Simulation summary

1. Gd2HfO5 (C2/c): DFT (r2SCAN) upper limit of the phonon spectrum 713 cm-1, average phonon frequency 305 cm-1, Debye temp. (from avg. phonon frequency) 585 K, widest gap in the phonon density of states 11 cm-1, vibrational energy at 0 K 56.7 meV/atom, cv at 298 K 0.282 J/g·K